zinc-blende AlP (F-43m) | DFT (PBE) | unit cell volume: 166.9 Å³ | number of atoms in the cell: 8
Ni5Ga3Al2 (R-3m) | r2SCAN meta-GGA | conventional cell volume (hexagonal axes): 354.9 Å³ | number of formula units Z: 3
BiTeF (P63mc) | r2SCAN meta-GGA | conventional cell volume: 167.5 Å³ | number of formula units Z: 2 | volume per atom: 27.91 Å³
Ti2TaBi (P4/mmm) | PET-OMat-S (machine-learned potential) | volume of the conventional unit cell (4 atoms): 76.39 Å³ | volume per atom: 19.10 Å³
Cd2Zn2STe3 (Pm) | PET-OMAD-S (machine-learned potential) | cell volume V (8 atoms): 229.0 Å³
PdSn (Pnma) | PET-OMat-S (machine-learned potential) | unit cell volume: 159.3 Å³ | number of formula units Z: 4
C14H13Cl2NO3 (P-1) | r²SCAN+rVV10 | unit cell volume (66 atoms): 676.5 Å³
TiTaN2 (P4/mmm) | r2SCAN meta-GGA | cell volume V: 40.36 Å³ | number of formula units Z: 1
TiTcNiAl (F-43m) | DFT (PBEsol) | volume of the conventional unit cell: 211.7 Å³ | number of formula units Z: 4
Ti3IrSi4 (Pm) | MACE-MPA-0 (machine-learned potential) | volume of the conventional unit cell: 114.2 Å³ | number of formula units Z: 1
Sr2TlInCl6 (R3) | r2SCAN meta-GGA | cell volume (hexagonal axes): 1015 Å³ | number of formula units Z: 3
YOsIr (R-3m) | r2SCAN meta-GGA | conventional cell volume (hexagonal axes): 964.4 Å³ | number of atoms in the cell: 54 | volume per atom: 17.86 Å³
TaMoTe (P4/nmm) | vdW-DF3-opt2 | unit cell volume (6 atoms): 123.5 Å³ | volume per atom: 20.58 Å³
ZrHfN2 (Pmmn) | r²SCAN+D3(BJ) | unit cell volume: 93.70 Å³ | number of formula units Z: 2
VMoS5 (I4mm) | PET-OMAD-S (machine-learned potential) | cell volume: 410.5 Å³ | number of formula units Z: 2 | volume per atom: 29.32 Å³
KTmO2 (R-3m) | r2SCAN meta-GGA | unit cell volume (hexagonal axes): 184.0 Å³ | number of formula units Z: 3 | volume per atom: 15.33 Å³
CdSn5O6 (Pmm2) | rVV10 | cell volume V (12 atoms): 220.5 Å³
PbZn3TeSe2S (Pm) | DFT-LDA | volume of the conventional unit cell: 194.5 Å³ | number of formula units Z: 1 | volume per atom: 24.31 Å³
hR6-calcium disilicide | DFT (PBE) | cell volume (hexagonal axes, 18 atoms): 395.4 Å³ | volume per atom: 21.96 Å³
ScZr2In3 (Cmmm) | MACE-MPA-0 (machine-learned potential) | unit cell volume: 266.8 Å³ | number of formula units Z: 2
As2S2Se (R-3m) | r²SCAN+D3(BJ) | volume of the unit cell (hexagonal axes, Z = 3): 316.9 Å³
β-Zr2N2S | r2SCAN meta-GGA | unit cell volume: 145.8 Å³ | number of atoms in the cell: 10
AgAuCuVTe4 (P222) | PET-MAD-S 1.6 (machine-learned potential) | unit-cell volume (Z = 1): 236.5 Å³
Ag2B (P63/mmc) | PET-OMat-S (machine-learned potential) | cell volume V: 86.67 Å³ | number of atoms in the cell: 6